DFT-r2SCAN run on TiTaNb2N4 (space group P4mm, no. 99), (110) surface plane, film 6.5 angstroms in thickness finished: mean distance to the nearest neighbour = 2.085 Å, distance between the film's outermost nuclei = 4.614 Å, shortest distance between two atoms = 1.990 Å
DFT-PBEsol run on Ti5AlSb2 (space group I4/mcm, no. 140) finished: formation energy = -0.56 eV per atom
r²SCAN+rVV10 run on HgAuTe2 (space group C2/m, no. 12) finished: volume = 27.3 Å³ per atom
r²SCAN+rVV10 run on AgCr(SO4)2 (space group C2/m, no. 12) finished: formation energy = -1.55 eV per atom
r²SCAN+rVV10 run on Cs2Zn3S4 (space group Ibam) finished: electron density of states mass = 0.49 m_e, effective density of conduction states at 300 K = 8.5e+18 per cm³, distance to the next conduction band = 0.18 eV, hole mass = 2.0 m_e, hole density of states mass = 2.6 m_e, effective density of valence states at 300 K = 1.1e+20 per cm³
r²SCAN+rVV10 shifted to the HSE06 gap run on Cs2RbTlO3 (space group C2/m) finished: refractive index at 589 nm (at 37° from c) = 1.90, refractive index at 589 nm (at 48° from a) = 2.02, refractive index at 589 nm (along b) = 2.03
DFT-r2SCAN run on Ba3Ga2O6 (space group I4/mmm) finished: electron density of states mass = 0.46 m_e, effective density of conduction states at 300 K = 7.7e+18 per cm³, distance to the next conduction band = 1.18 eV, hole mass = 1.5 m_e, hole density of states mass = 2.7 m_e, effective density of valence states at 300 K = 1.1e+20 per cm³
DFT-HSE06 run on amorphous Al2O3, Mo on Al's site, mean over sites (remark: this method missed its lab check; a learned potential made the glass) finished: vertical level above valence band (charge +3 to +2) = 2.22 eV, vertical level below conduction band (charge +3 to +2) = 3.24 eV, vertical level above valence band (charge +2 to +1) = 3.91 eV, vertical level below conduction band (charge +2 to +1) = 1.55 eV, vertical level above valence band (charge +1 to +2) = 0.76 eV, vertical level below conduction band (charge +1 to +2) = 4.70 eV
DFT-HSE06 run on AcMn3Cr4O12 (space group Im-3, no. 204) finished: sizes of the largest moments within atomic spheres (Mn) = 3.38 μB, sizes of the largest moments within atomic spheres (Cr) = 2.42 μB
r²SCAN+D3 run on BaGd2CuO5 (space group Pnma) finished: formation energy = -2.96 eV per atom
DFT-r2SCAN run on Pd4Cu2Zn3 (space group P-3m1, no. 164) finished: states at the Fermi level = 0.25 per eV per atom
mBEEF run on HfTi5Sn4 (space group P4/m, no. 83) finished: density of states within about 0.2 eV of the Fermi level = 0.862 states/eV per atom
DFT-r2SCAN run on SnSiO4 (space group P3121, no. 152) finished: volume = 14.5 Å³ per atom
DFT (LDA) run on Rb2OsO2F4 (space group C2/m, no. 12) (remark: doubtful) finished: mean electronic relative permittivity = 2.707, long-wavelength refractive index (mean over directions) = 1.645
r²SCAN+U run on BiCu3Mn4O12 (space group Im-3) finished: magnetisation = 0.60 T, spin polarisation at Fermi level = 100 %
CHGNet 0.3.0 (machine-learned potential) run on MnAgF6 (space group R-3, no. 148) finished: lowest optical phonon at the zone centre (negative if imaginary) = 80.07 cm⁻¹
DFT-r2SCAN run on TaNb4In (space group C2/m, no. 12) finished: quadrupole coupling size (In) = 71.0 MHz, highest NQR line (In) = 11.7 MHz
DFT-r2SCAN run on Ca3ZrPd4 (space group P4/mmm, no. 123) finished: states at the Fermi level per eV per atom of its element (Ca 3d) = 0.27, states at the Fermi level per eV per atom of its element (Zr 4d) = 1.02, states at the Fermi level per eV per atom of its element (Pd 4d) = 0.15
DFT-PBEsol run on Au2Cu2SnBi (space group Fmm2, no. 42) finished: density of states within about 0.4 eV of the Fermi level = 0.336 states/eV per atom
HSE06 + SOC run on La4N2Te2Se (space group C2/m) finished: undoped Seebeck coefficient (600 K) = 79 μV/K, undoped Seebeck coefficient (900 K) = 17 μV/K
PBE0 run on In3AlSbP2As (space group Ima2, no. 46), -2% biaxial strain parallel to (001) finished: computed smallest direct gap = 1.365 eV
PET-OMat-S (machine-learned potential) run on delta-NbNi3, -0.8% biaxial strain parallel to (010) finished: lowest optical phonon at the zone centre (negative if imaginary) = 136.1 cm⁻¹
DFT-r2SCAN run on MgIn2Sn2 (space group P4/mbm, no. 127) finished: states at Fermi level with spin-orbit coupling = 0.43 per eV per atom
HSE06 + SOC run on MgHfN2 (space group Pnma, no. 62), electrons in the conduction band finished: Seebeck coefficient at 300 K (doping 1e+18 per cm³) = -484 μV/K, Seebeck coefficient at 300 K (doping 1e+19 per cm³) = -288 μV/K, Seebeck coefficient at 300 K (doping 1e+20 per cm³) = -115 μV/K, Seebeck coefficient at 300 K (doping 1e+21 per cm³) = -30 μV/K